Simulation summary

formula & space group & functional & result \\
\hline
Ba4SI4 & C2/m & r2SCAN+rVV10 & bare Drude plasma energy 2.24 eV; lowest unscreened intraband plasma energy over electric-field directions 1.29 eV; lowest plasmon frequency 1.62 eV; width of the transparency window above the plasmon 2.70 eV; total solar absorptance of an opaque surface 72 %; VLT (10 nm film) 92 % \\
C11H10BrN3O & P-1 & r2SCAN+rVV10 & electron effective mass 6.80 m_0 \\